Mg4LaIn3 (space group P4/mmm) by vdW-DF-C09 => unit-cell volume (Z = 1) 208.0 Å³, volume per atom 26.00 Å³
Sb2S2Se (space group R-3m, rhombohedral) by r²SCAN+rVV10 => unit-cell volume (hexagonal axes, Z = 3) 379.3 Å³, volume per atom 25.29 Å³
Sr3AsClBr2 (space group P4/mmm, tetragonal) by r²SCAN => unit cell volume 238.9 Å³, number of formula units Z 1
Sc2Zn (space group Cmcm, orthorhombic) by SOGGA => unit cell volume 236.4 Å³, number of formula units Z 4